First-principles data

formula & symmetry & functional & remark & result \\
\hline
LiTi$_2$O$_4$ & #10 & r²SCAN+U & has imaginary modes; may be too low, without LO-TO splitting & upper limit of the phonon spectrum 660 cm^-1 \\
CaBi2SnO8 & Cmmm & r2SCAN meta-GGA & may be too low, without LO-TO splitting & upper limit of the phonon spectrum 719 cm^-1 \\
BaZnF$_6$ & #166 & r2SCAN meta-GGA & has imaginary modes; may be too low, without LO-TO splitting & upper limit of the phonon spectrum 528 cm^-1 \\
SrMgIn$_3$ & #119 & r2SCAN meta-GGA & - & upper limit of the phonon spectrum 215 cm^-1; centroid of the phonon DOS 113 cm^-1; Debye temperature from the mean phonon frequency 217 K; largest phonon band gap 32 cm^-1; zero-point energy 21.0 meV atom⁻¹; constant-volume specific heat (Cv, 298 K) 0.265 J/g·K \\
PdPt4S8 & R-3m & r2SCAN meta-GGA & - & upper limit of the phonon spectrum 357 cm^-1; centroid of the phonon DOS 221 cm^-1; Debye temperature from the mean phonon frequency 424 K; largest phonon band gap 14 cm^-1; zero-point energy 41.1 meV atom⁻¹; constant-volume specific heat (Cv, 298 K) 0.254 J/g·K \\
K4OBr2 & I4/mmm & r²SCAN+rVV10 & - & upper limit of the phonon spectrum 354 cm^-1; highest zone-center longitudinal optical phonon frequency 350 cm^-1; centroid of the phonon DOS 123 cm^-1; Debye temperature from the mean phonon frequency 236 K; largest phonon band gap 46 cm^-1; zero-point energy 22.9 meV atom⁻¹ \\
AgCuCdGeSe$_4$ & #82 & r²SCAN+rVV10 & may be too low, without LO-TO splitting & upper limit of the phonon spectrum 277 cm^-1 \\
BaErCuSe$_3$ & #63 & r²SCAN+rVV10 & - & upper limit of the phonon spectrum 215 cm^-1; highest zone-center longitudinal optical phonon frequency 215 cm^-1; centroid of the phonon DOS 123 cm^-1; Debye temperature from the mean phonon frequency 235 K; largest phonon band gap 0 cm^-1; zero-point energy 22.8 meV atom⁻¹ \\